* Hf2Mn in Cmcm: r2SCAN meta-GGA total spin moment per formula unit 3.28 μB
* Fe2TeO6 in P42/mnm: PBE+U magnetic moment 0.00 μB/formula unit